Computed values

According to r2SCAN+rVV10, monoclinic Cs2SiB4S9 in C2, no. 5 has an energy above the convex hull of 0.0 meV per atom, an E_coh of 4.56 eV atom⁻¹ and a mass density of 2.66 g/cc.